DFT results

Calculations on BaCaZn in I4mm with DFT-r2SCAN yield a resistivity–mean free path product in the basal plane of 17.41 10⁻¹⁶ Ω m² and a ρλ along the c-axis of 18.94 10⁻¹⁶ Ω m².
Calculations on hexagonal intermetallic BaNiIn in P-6m2, No. 187 with DFT-r2SCAN yield a resistivity–mean free path product in the basal plane of 14.77 10⁻¹⁶ Ω m² and a ρλ along the c-axis of 20.27 10⁻¹⁶ Ω m².
Calculations on rhombohedral intermetallic SrAu₂Ga in R-3m, No. 166 with DFT-PBEsol yield a resistivity–mean free path product in the basal plane of 8.801 10⁻¹⁶ Ω m², an isotropic Poisson ratio (VRH) of 0.326, a v_L (polycrystal) of 3.087 km/s, a polycrystalline shear wave velocity of 1.568 km/s and a Debye characteristic temperature from elastic data of 183.7 K.